Computed values

Crystal & Symmetry & Method & Result \\
\hline
trigonal PtBiTeO$_{6}$ & P-31c, no. 163 & r²SCAN & volume per atom 13.8 Å³ per atom \\
monoclinic VAgI$_{4}$ & C2/m, no. 12 & r2SCAN+U+rVV10 & magnetic polarization J 0.12 T; spin polarization P at the Fermi energy 94 % \\
KMnPuTe3 & P21/m & r2SCAN+rVV10 shifted to the HSE06 gap & calculated absorption onset relative to the band gap 0.19 eV; E$_{onset}$ (direct absorption, α = 10/μm) 2.30 eV; direct-transition absorption coefficient α(589 nm) 3.3 per μm; ideal solar cell efficiency for a 0.5 μm thick absorber with direct absorption only 20.4 % \\
monoclinic Sn$_{2}$Au$_{2}$ScY & Pm, no. 6 & r²SCAN & formation enthalpy -0.90 eV/atom \\
monoclinic C$_{16}$H$_{13}$BrO$_{2}$ & P2$_{1}$, no. 4 & r2SCAN+rVV10 & volume per atom 9.7 Å³ per atom \\
hexagonal TaS$_{2}$ (0001)/tetragonal NbPd$_{3}$ (001) interface & - & r2SCAN+rVV10 & W$_{sep}$ 2.50 J m⁻²; shortest interfacial contact distance 2.37 Å; contact potential difference 1.26 eV \\
tetragonal Cd$_{2}$OTe & I-42d, no. 122 & AFQMC on cohesion (with the RPA's size correction) & cohesive energy from auxiliary-field quantum Monte Carlo 2.62 eV/atom; relative correlation contribution to the cohesive energy 52 % \\
orthorhombic Ba$_{5}$GeBi$_{2}$ & Pnma, no. 62 & r2SCAN+rVV10 & shear modulus of elasticity 15.9 GPa; E-modulus 39.4 GPa; ν 0.24; crystallographic density D$_{x}$ 5.84 g/cm^3; hydrostatic bulk modulus 24.7 GPa; A$_{U}$ 0.40 \\